DFT results

[r2SCAN] MnWVTi (space group F4̄3m): n(Mn 3d) per atom summed over filled states = 5.9, normalized first moment of the occupied Mn 3d projected density of states about EF = -1.81 eV
[r2SCAN+rVV10] ThNa₃I₇ (space group Cm): n(Th 6d) per atom summed over filled states = 2.2, n(Th 5f) per atom summed over filled states = 0.6, centroid of the occupied Th 5f PDOS (E_VBM = 0) = -1.09 eV, n(I 5p) per atom summed over filled states = 5.4, centroid of the occupied I 5p PDOS (E_VBM = 0) = -1.35 eV
[r2SCAN] Sn₄Mn₄La₃ (space group Immm): n(Sn 5s) per atom summed over filled states = 1.4, normalized first moment of the occupied Sn 5s projected density of states about EF = -7.77 eV, n(Sn 5p) per atom summed over filled states = 3.2, normalized first moment of the occupied Sn 5p projected density of states about EF = -2.44 eV
[r2SCAN+rVV10] AgTlB₂Cl₈ (space group R3̄): n(Cl 3p) per atom summed over filled states = 5.3, centroid of the occupied Cl 3p PDOS (E_VBM = 0) = -2.56 eV